Simulation summary

crystal & method & remark & result \\
\hline
B2 TiRe(100)/fcc Cu(100) junction, fit 4 & r²SCAN+rVV10 & - & W$_{sep}$ 4.05 J/m²; shortest interatomic distance across the interface 2.45 angstrom; Φ(TiRe) − Φ(Cu) -0.0678 eV \\
cubic LiZn(100)/orthorhombic PdSe$_2$(001) junction & r²SCAN+rVV10 & this method failed a lab check: work of separation & W$_{sep}$ 1.42 J/m² \\
P63/mmc Hf3Al3C5(0001) on C2/m NbTe2(20-1) & r²SCAN+rVV10 & - & W$_{sep}$ 1.67 J/m²; shortest interatomic distance across the interface 2.71 angstrom; Φ(Hf$_3$Al$_3$C$_5$) − Φ(NbTe$_2$) -1.07 eV \\
hexagonal Ru(0001)/tetragonal HfO$_2$(101) junction & r²SCAN+rVV10 & this method failed a lab check: work of separation & W$_{sep}$ 1.59 J/m² \\
P42/mnm TaO2(101) on P-62m CaP(10-10), fit 2 & r²SCAN+rVV10 & this method failed a lab check: work of separation & W$_{sep}$ 1.78 J/m² \\
tetragonal W$_5$Si$_3$(110)/rhombohedral Al$_2$O$_3$(01-12) junction, fit 2 & r²SCAN+rVV10 & this method failed a lab check: work of separation & W$_{sep}$ 1.78 J/m² \\
tetragonal BaCu$_2$O$_2$(001)/tetragonal Cu$_2$CdSnS$_4$(001) junction & r²SCAN+rVV10 & - & W$_{sep}$ 1.13 J/m²; shortest interatomic distance across the interface 1.90 angstrom; interface dipole -1.50 eV \\
hexagonal Nb$_5$N$_6$(10-10)/fcc Cu(110) junction, fit 4 & r²SCAN+rVV10 & - & W$_{sep}$ 3.03 J/m²; shortest interatomic distance across the interface 1.97 angstrom; Φ(Nb$_5$N$_6$) − Φ(Cu) -0.943 eV \\
hexagonal NbN(10-11)/tetragonal CuAl$_2$(101) junction & r²SCAN+rVV10 & - & W$_{sep}$ 3.00 J/m²; shortest interatomic distance across the interface 2.01 angstrom; Φ(NbN) − Φ(CuAl$_2$) -1.15 eV \\
orthorhombic CaAg(010)/fcc Au(111) junction & r²SCAN+rVV10 & - & W$_{sep}$ 2.22 J/m²; shortest interatomic distance across the interface 2.76 angstrom; Φ(CaAg) − Φ(Au) -2.40 eV \\
tetragonal SnO$_2$(100)/rhombohedral KPrTe$_2$(10-14) junction & r²SCAN+rVV10 & - & W$_{sep}$ 1.00 J/m²; shortest interatomic distance across the interface 2.37 angstrom; interface dipole 1.43 eV \\
fcc Cu(111)/4H SiC(10-10) junction & r²SCAN+rVV10 & this method failed a lab check: work of separation & W$_{sep}$ 2.93 J/m² \\
Fm-3m Ir(110) on Cmce BaSiN2(010) & r²SCAN+rVV10 & this method failed a lab check: work of separation & W$_{sep}$ 1.42 J/m² \\
orthorhombic platinum digermanide (110)/rhombohedral lithium cobalt oxide (10$\bar{1}$4) stack & r²SCAN+rVV10 & this method failed a lab check: work of separation & W$_{sep}$ 1.01 J/m² \\
Pt(111) on ZrO$_2$(210) (polar orthorhombic hafnia structure) & r²SCAN+rVV10 & this method failed a lab check: a work of adhesion's change between two substrates & W$_{sep}$ 1.51 J/m²; work of adhesion W$_{ad}$ (at most 2γ_metal) 1.51 J/m²; contact angle 106 degrees \\
orthorhombic Au$_2$O$_3$(010)/cubic GaP(110) junction & r²SCAN+rVV10 & - & W$_{sep}$ 3.02 J/m²; shortest interatomic distance across the interface 1.92 angstrom; interface dipole 0.60 eV \\
fcc Al(111)/corundum-type Mg$_4$Nb$_2$O$_9$(0001) junction & r²SCAN+rVV10 & this method failed a lab check: work of separation & W$_{sep}$ 0.662 J/m² \\
F-43m GaP(110) on P-4m2 AlGaAs2(100) [zincblende (110)], fit 3 & r²SCAN+rVV10 & - & W$_{sep}$ 1.16 J/m²; shortest interatomic distance across the interface 2.36 angstrom; interface dipole 0.22 eV \\
cubic Si(100)/β-NaN$_3$(01-12) junction & r²SCAN+rVV10 & - & W$_{sep}$ 0.540 J/m²; shortest interatomic distance across the interface 1.93 angstrom; interface dipole 2.37 eV \\
hexagonal Zn(0001)/tetragonal AlInAs$_2$(100) [zincblende (110)] junction & r²SCAN+rVV10 & this method failed a lab check: work of separation & W$_{sep}$ 0.601 J/m² \\
cubic La$_2$Hf$_2$O$_7$(110)/zinc-blende AlSb(110) junction & r²SCAN+rVV10 & - & W$_{sep}$ 0.81 J/m²; shortest interatomic distance across the interface 1.76 angstrom; interface dipole -1.38 eV \\
P63/mmc Ru(0001) on Pm-3m PrB6(111) & r²SCAN+rVV10 & - & W$_{sep}$ 3.30 J/m²; shortest interatomic distance across the interface 2.05 angstrom; Φ(Ru) − Φ(PrB$_6$) 0.904 eV \\
cubic AlP(110)/orthorhombic MoO$_3$(100) junction & r²SCAN+rVV10 & - & W$_{sep}$ 0.96 J/m²; shortest interatomic distance across the interface 1.67 angstrom; interface dipole -1.15 eV \\
monoclinic HfS$_3$(001)/rhombohedral Al$_2$O$_3$(01-12) junction, fit 2 & r²SCAN+rVV10 & - & W$_{sep}$ 0.414 J/m²; shortest interatomic distance across the interface 2.93 angstrom; interface dipole -0.619 eV \\